Kr (Fm-3m), at 2 GPa / HSE06+BSE / binding energy of the lowest Q = 0 exciton 1.207 eV / spectral position of the lowest-energy bright exciton 7.645 eV / n at 589 nm including e–h interaction 1.627; vs experimental value: Kr (solid, Fm-3m) at ambient pressure: exciton binding energy 1.5 eV (Frenkel exciton ground state), refractive index 1.367 (at 589 nm, 67 K)
P42/mnm IrO2(100) on F-43m BeTe(110) / r²SCAN+rVV10 (remark: this method failed a lab check: work of separation) / work of separation W_sep 1.90 J m⁻²
nickelblödite (Na2Ni(SO4)2·4H2O), (001) surface, terminated by O over H / r²SCAN+U / outward relaxation of surface O atoms relative to the slab center -0.17 angstrom
Sr2RhIr2 (Immm) / r2SCAN meta-GGA / net spin moment 0.0 Bohr magnetons per atom